First-principles data

With DFT (r2SCAN), we obtain for Sc3Fe4AlGe (space group I212121) a volume of the unit cell (36 atoms) of 558.4 Å³.
Calculations on CaC<sub>4</sub>O<sub>4</sub> (space group No. 141) with DFT (r2SCAN) yield a volume of the unit cell of 488.7 Å³, a number of formula units Z of 4 and a volume per atom of 13.57 Å³.